First-principles data

Task: estimate the r2SCAN+rVV10 result for Li3SrAlO4 (P-1).
Answer: cell volume (36 atoms) 383.4 Å³

Task: estimate the r²SCAN result for LiMnMoO4F (Cc).
Answer: cell volume 436.5 Å³, number of formula units Z 4 and volume per atom 13.64 Å³